Simulation summary

r2SCAN gives RbNiUS4 (P21/m) a Fermi-level DOS projected onto Ni 3d orbitals (per eV per Ni atom) of 0.26, a Fermi-level DOS projected onto U 6d orbitals (per eV per U atom) of 0.037, a Fermi-level DOS projected onto U 5f orbitals (per eV per U atom) of 0.89 and a Fermi-level DOS projected onto S 3p orbitals (per eV per S atom) of 0.084.

r2SCAN predicts that Ba6NiPd2Au (R3) has a Fermi-level DOS projected onto Ba 5d orbitals (per eV per Ba atom) of 0.67, a Fermi-level DOS projected onto Ni 3d orbitals (per eV per Ni atom) of 0.17, a Fermi-level DOS projected onto Pd 4d orbitals (per eV per Pd atom) of 0.061 and a Fermi-level DOS projected onto Au 5d orbitals (per eV per Au atom) of 0.023.

r2SCAN gives Cs2PbF5 (Immm) a Fermi-level DOS projected onto Pb 6s orbitals (per eV per Pb atom) of 0.46, a Fermi-level DOS projected onto Pb 6p orbitals (per eV per Pb atom) of 0.023 and a Fermi-level DOS projected onto F 2p orbitals (per eV per F atom) of 0.12.

r2SCAN predicts that V3Cr2Ru3 (Immm) has a Fermi-level DOS projected onto V 3d orbitals (per eV per V atom) of 1.00, a Fermi-level DOS projected onto Cr 3d orbitals (per eV per Cr atom) of 0.50 and a Fermi-level DOS projected onto Ru 4d orbitals (per eV per Ru atom) of 0.56.

r2SCAN predicts that Zr6PdAl2 (P-62m) has a Fermi-level DOS projected onto Zr 4d orbitals (per eV per Zr atom) of 1.11, a Fermi-level DOS projected onto Pd 4d orbitals (per eV per Pd atom) of 0.15 and a Fermi-level DOS projected onto Al 3p orbitals (per eV per Al atom) of 0.38.

r2SCAN predicts that Ni3Pd3Sn2 (Pmmm) has a Fermi-level DOS projected onto Ni 3d orbitals (per eV per Ni atom) of 0.67, a Fermi-level DOS projected onto Pd 4d orbitals (per eV per Pd atom) of 0.26, a Fermi-level DOS projected onto Sn 5s orbitals (per eV per Sn atom) of 0.024 and a Fermi-level DOS projected onto Sn 5p orbitals (per eV per Sn atom) of 0.048.

r2SCAN gives MnCuAu2 (P4/mmm) a Fermi-level DOS projected onto Mn 3d orbitals (per eV per Mn atom) of 0.25, a Fermi-level DOS projected onto Cu 3d orbitals (per eV per Cu atom) of 0.079 and a Fermi-level DOS projected onto Au 5d orbitals (per eV per Au atom) of 0.068.

r2SCAN predicts that ScZr3In4 (P4/mmm) has a Fermi-level DOS projected onto Sc 3d orbitals (per eV per Sc atom) of 0.82, a Fermi-level DOS projected onto Zr 4d orbitals (per eV per Zr atom) of 0.89, a Fermi-level DOS projected onto In 5s orbitals (per eV per In atom) of 0.026 and a Fermi-level DOS projected onto In 5p orbitals (per eV per In atom) of 0.17.